tetragonal Cs2Sr2PAs [#99] / PBEsol / C13: 13.73 GPa / C33: 34.95 GPa / C44: 4.28 GPa / νH: 0.309 / isotropic aggregate VP: 2.825 km s⁻¹ / speed of sound (shear waves, polycrystal): 1.485 km s⁻¹
AgGaGeSe4 [I-4] / PBEsol / C13: 30.94 GPa / C33: 55.98 GPa / C44: 28.35 GPa / νH: 0.268 / isotropic aggregate VP: 3.371 km s⁻¹ / speed of sound (shear waves, polycrystal): 1.898 km s⁻¹
tetragonal Al4PAsSb2 [#82] / PBEsol / C13: 49.61 GPa / C33: 96.05 GPa / C44: 45.30 GPa / νH: 0.273 / Vickers hardness (empirical model): 5.270 GPa / isotropic aggregate VP: 5.434 km s⁻¹
tetragonal CdGa2GeAs4 [#121] / r2SCAN / C13: 48.95 GPa / C33: 97.81 GPa / C44: 50.13 GPa / νH: 0.257 / isotropic aggregate VP: 4.677 km s⁻¹ / speed of sound (shear waves, polycrystal): 2.676 km s⁻¹
rhombohedral Be2Hg2Zn3Te7 [#160] / PBEsol / C13: 31.18 GPa / C33: 98.85 GPa / C44: 19.61 GPa / νH: 0.305 / isotropic aggregate VP: 3.499 km s⁻¹ / speed of sound (shear waves, polycrystal): 1.853 km s⁻¹
trigonal Be3Zn3Se5Te [#156] / PBEsol / C13: 35.55 GPa / C33: 150.2 GPa / C44: 27.13 GPa / νH: 0.283 / isotropic aggregate VP: 4.709 km s⁻¹ / speed of sound (shear waves, polycrystal): 2.589 km s⁻¹
tetragonal MgLi2SiS4 [#121] / PBEsol / C13: 35.12 GPa / C33: 53.68 GPa / C44: 22.19 GPa / median optical transition energy: 7.005 eV / νH: 0.322 / isotropic aggregate VP: 5.875 km s⁻¹
GdNiAs [P63/mmc] / r2SCAN / C13: 74.69 GPa / C33: 132.7 GPa / C44: 56.70 GPa / largest atomic spin magnetic moment: 7.124 μB / νH: 0.299 / isotropic aggregate VP: 4.606 km s⁻¹